| crystal | symmetry | case | theory | remark | result |
|---|---|---|---|---|---|
| CuS2F | C2221 | - | r²SCAN+rVV10 | without LO-TO splitting | highest-frequency Γ mode without LO–TO splitting 655 cm-1 |
| Sn7Co5 | I4mm | point defect Ru(Co) (9-fold site), 1 out of 15 | DFT-HSE06 | - | average DOS within approximately ±0.4 eV of the Fermi level 0.355 states/eV per atom |
| Cu3Ag3P2S8 | P1 | conduction-band electrons | HSE06 + SOC | - | maximum PF/τ at 300 K 5.6 ×10¹⁰ W/(m K² s); maximum PF/τ at 600 K 15 ×10¹⁰ W/(m K² s); maximum PF/τ at 900 K 22 ×10¹⁰ W/(m K² s) |
| Ca2SnTe3 | Immm | at 300 K | r²SCAN+rVV10 | - | lattice heat conductivity 2.7 W/(m K); lattice thermal conductivity κl in the absence of isotopic disorder 2.7 W/(m K); lattice thermal conductivity at a grain size of 100 nm 2.1 W/(m K); thermal diffusivity α (lattice only) 2.1 mm²/s; CV per unit volume 1.25 MJ/(m³ K); heat-capacity-weighted anharmonic linewidth-to-frequency ratio in percent 3.3 |
| Al3MnZr3Ge2 | P-62m | - | DFT-r2SCAN | - | fractional change in magnetic moment per fractional change in volume 3.78; B 122 GPa |
| a-Zr2Al2O7 | - | vanadium at the Zr position | DFT-HSE06 | this method missed its lab check; a learned potential made the glass | σ[ε_vert(+1→0) − E_VBM] over sites 0.19 eV; σ[ε_vert(0→+1) − E_VBM] over sites 0.31 eV; σ[ε_vert(0→-1) − E_VBM] over sites 0.51 eV; σ[ε_vert(-1→0) − E_VBM] over sites 0.36 eV; σ[ε_vert(-2→-1) − E_VBM] over sites 0.40 eV |
| Ru2Mo | C2/m | - | DFT-r2SCAN | - | second-order elastic constant C46 -4.1 GPa |
| Rb3Ag | P21/m | - | PBEsol with the coupling to phonons | - | γ 6.04 mJ/(mol K²) |
| In2Co2LaB | P4/mmm | - | DFT-r2SCAN | - | calculated energy band gap 0.0 eV |
| AlMnB3O7 | C2/m | double counting: following, bands: pbesol, kelvin: 600 | PBEsol+DMFT at 600 K | - | DMFT magnetic-ion character of the band-edge states (lesser of the two edge values, 0 if there is no gap or a broad band defines it) 58 % |
| ordered HgS0.6Te0.4 | Imm2 | - | HSEsol | - | calculated energy band gap 0.0 eV |
| MnMo5 | Cmmm | - | DFT-r2SCAN | - | ħω_p 5.68 eV; square root of the mean-square Fermi velocity 5.68 ×10⁵ m/s; ρ0λ product 9.42 ×10⁻¹⁶ Ω m²; min. plasma freq. 4.81 eV; maximum Drude plasma frequency 6.12 eV; ρ0λ along the best axis 8.00 ×10⁻¹⁶ Ω m² |
| CuAlGeTe4 | I-4 | - | HSE06 + SOC | - | Seebeck coefficient at zero doping and T = 300 K 67 μV K⁻¹; Seebeck coefficient at zero doping and T = 600 K -3 μV K⁻¹; Seebeck coefficient at zero doping and T = 900 K 7 μV K⁻¹ |
| PtNiCo2 | Pmma | - | DFT-r2SCAN | - | on-site magnetic moment m_Ni 0.81 μB; on-site magnetic moment m_Pt 0.37 μB |
| Mo2V5Nb | I4/mmm | - | DFT-r2SCAN | - | real part of the dielectric function at 633 nm -1.1; imaginary relative permittivity (2nk) at 633 nm 27 |
| V3Zr2Ge4 | P21/c | - | DFT-r2SCAN | - | worst-axis resistivity scaling figure of merit ρ0 × λ 22.7 ×10⁻¹⁶ Ω m²; transport spin polarisation 10 % |
| Cu(IO3)2·2H2O | P21/c | - | r²SCAN+rVV10 | without LO-TO splitting | highest-frequency Γ mode without LO–TO splitting 3206 cm-1 |
| SbTeO | I4/mmm | - | MACE-MPA-0 (machine-learned potential) | doubtful: it relaxed to a cell whose proportions differ from the given one's by over 8% | average volume per atom 24 Å3/atom |
| Pd2Y3Ge4 | C2/m | - | DFT-r2SCAN | - | spectral reflectance R(λ) at 450 nm 46 %; spectral reflectance R(λ) at 550 nm 46 %; spectral reflectance R(λ) at 633 nm 48 %; spectral reflectance R(λ) at 650 nm 48 % |
| PdSe2Br6 | P-1 | - | r²SCAN+rVV10 | - | shortest Se–Br distance 2.33 Å; shortest Pd–Se distance 2.41 Å; shortest Pd–Br distance 2.46 Å |
| Co2Cs3F9 | C2/c | - | r²SCAN+U | - | cesium 5p occupation number per atom 6.0; occupied Cs 5p band center relative to the valence band maximum -4.96 eV; cobalt 3d occupation number per atom 6.6; occupied Co 3d band center relative to the valence band maximum -4.38 eV; fluorine 2p occupation number per atom 5.7; occupied F 2p band center relative to the valence band maximum -2.12 eV |
| Nb2BiO6F | Imma | - | DFT-HSE06 | - | calculated minimum direct band gap 3.58 eV |
| Rh3TlCs2F12 | R-3m | - | DFT-r2SCAN | - | energy above the convex hull 0.0 meV/atom; crystal binding energy relative to isolated atoms 3.84 eV per atom; theoretical density 5.41 g cm⁻³; ΔHf (incl. SOC) -2.144 eV per atom |
| La4AsTe3 | R-3m | neutral point defect V(La) (next to 3 As and 3 Te), 32-atom host supercell, chemical potentials taken from the elemental phases | DFT-r2SCAN | - | formation enthalpy 3.1 eV |
| Al3Y2Ge | Pmm2 | - | DFT-r2SCAN | - | unscreened Drude plasma energy 3.66 eV; lowest bare plasma energy over all polarisations 3.03 eV; energy of the lowest plasmon mode 14.55 eV; plasmonic figure of merit −ε′/ε″ at 633 nm 0.13; solar absorptance at zero transmittance 46 %; T_lum (film thickness 10 nm) 23 % |
| CuAgS | Cmcm | - | PBEsol+D3 | doubtful: it relaxed to a cell whose proportions differ from the given one's by over 8% | minimum optical phonon frequency ω_min at the Γ point (imaginary modes negative) 46.77 cm-1 |
| Al2InZn2 | I4/mmm | - | DFT-PBEsol | - | minimum optical phonon frequency ω_min at the Γ point (imaginary modes negative) 71.92 cm-1; ρph(300 K) in the ab plane 5.926 μΩ cm; c-axis resistivity due to electron-phonon scattering at 300 K 16.70 μΩ cm; total EPC strength λ 0.447; electronic mean free path ℓ at 300 K 14.21 nm |
| InMnTlF6 | P-31c | - | r²SCAN+U | - | net magnetic moment μ 0.6 μB/atom |
| GaRh6Mg5 | Immm | - | DFT-r2SCAN | - | ⟨V_Bader⟩(Mg) 5.1 Å3; ⟨V_Bader⟩(Rh) 22.7 Å3; ⟨V_Bader⟩(Ga) 12.0 Å3 |
| Pb2ZnCdAs4 | I-4 | - | r²SCAN+rVV10 | - | modulus of rigidity 24 GPa; Young's modulus 63 GPa |
| AgLi3Se2 | Ibam | - | DFT-r2SCAN | - | energy separation between the two highest valence bands 0.18 eV |
| tetragonal ZrOS | P4/nmm | p-type carriers | r²SCAN + SOC | - | thermoelectric power (TEP) at 600 K with doping of 1e+18 per cubic centimetre 580 μV K⁻¹; thermoelectric power (TEP) at 600 K with doping of 1e+19 per cubic centimetre 385 μV K⁻¹; thermoelectric power (TEP) at 600 K with doping of 1e+20 per cubic centimetre 205 μV K⁻¹; thermoelectric power (TEP) at 600 K with doping of 1e+21 per cubic centimetre 69 μV K⁻¹ |